Task: estimate the DFT (r2SCAN) result for calcite-type ScBO3.
Answer: formation energy -3.3 eV per atom

Task: estimate the DFT (PBEsol) result for MgHgZn2TeSe3 [Cm] (Cm ordering, 50% unlike pairs).
Answer: formation energy -0.6 eV per atom

Task: estimate the DFT (r2SCAN) result for Nb9PdAs7 [P-6].
Answer: formation energy -0.7 eV per atom

Task: estimate the revTPSS result for Ba5Nb4O15 [P-3m1].
Answer: formation energy -3.0 eV per atom